{"formula": "Ba2Pd4AuSb3 (barium palladium gold antimonide)", "sg": "P-4m2, #115", "xc": "optPBE-vdW", "N(E) within ~0.2 eV of E_F [states/eV per atom]": 0.514}